Simulation summary

When CuFeO₆Pb₂Sr₂ (#26) is calculated with DFT (r2SCAN), the antiferromagnetic-to-paramagnetic transition temperature is 390 K, the MFA critical temperature T_c is 771 K and the Curie–Weiss θ is -709 K.

When the barium copper scandium oxide Ba₂Cu₃ScO₆ (#123) is calculated with DFT (r2SCAN), the antiferromagnetic-to-paramagnetic transition temperature is 247 K, the MFA critical temperature T_c is 411 K, the Curie–Weiss θ is -334 K, the bandwidth of spin-wave excitations is 493 meV, the maximum magnon propagation speed is 150 km s⁻¹ and the minimum magnon velocity v_min is 5.8 km s⁻¹.

We ran r2SCAN+U on AsCuNi₂O₆ (#1) and found that its antiferromagnetic-to-paramagnetic transition temperature is 109 K, its MFA critical temperature T_c is 169 K, its Curie–Weiss θ is 34 K, its bandwidth of spin-wave excitations is 123 meV, its maximum magnon propagation speed is 10 km s⁻¹ and its minimum magnon velocity v_min is 7.3 km s⁻¹.

When Rb2CrF5 (Pnma) is calculated with r2SCAN+U, the antiferromagnetic-to-paramagnetic transition temperature is 4.2 K, the MFA critical temperature T_c is 32 K, the Curie–Weiss θ is -32 K, the bandwidth of spin-wave excitations is 5.5 meV, the maximum magnon propagation speed is 2.4 km s⁻¹ and the minimum magnon velocity v_min is 0.40 km s⁻¹.

When Br₅CK₂OOs (#62) is calculated with r2SCAN+rVV10, the antiferromagnetic-to-paramagnetic transition temperature is 8.0 K, the MFA critical temperature T_c is 14 K, the Curie–Weiss θ is -7.0 K, the bandwidth of spin-wave excitations is 7.5 meV, the maximum magnon propagation speed is 4.9 km s⁻¹ and the minimum magnon velocity v_min is 1.7 km s⁻¹.

We ran DFT (r2SCAN) on Ti₄Nb₃Pd intermetallic (#47) (remark: The state that began with all its spins parallel has moments of quite other sizes, and lies 6.7 meV per spin above this order in r2SCAN, which is far less than in the model. So its spins don't follow the model, and none of these values can be relied on) and found that its antiferromagnetic-to-paramagnetic transition temperature is 189 K, its MFA critical temperature T_c is 260 K, its Curie–Weiss θ is 43 K and its bandwidth of spin-wave excitations is 161 meV.

We ran DFT (r2SCAN) on MnP-type ruthenium arsenide and found that its antiferromagnetic-to-paramagnetic transition temperature is 106 K, its MFA critical temperature T_c is 169 K, its Curie–Weiss θ is 81 K and its bandwidth of spin-wave excitations is 476 meV.

We ran DFT (r2SCAN) on FeLuO₃ orthoferrite and found that its antiferromagnetic-to-paramagnetic transition temperature is 595 K, its MFA critical temperature T_c is 812 K, its Curie–Weiss θ is -761 K, its bandwidth of spin-wave excitations is 93 meV and its maximum magnon propagation speed is 32 km s⁻¹. In the lab, FeLuO3 (Pnma) shows a Néel temperature of 620 K (orthorhombic).